Calculated properties

Sc2AuGa3 (space group P3m1, trigonal) by r²SCAN => cell volume (Z = 1) 109.7 Å³
BaLu2O4 (space group Fd-3m, cubic) by r2SCAN50 => cell volume (Z = 8) 927.0 Å³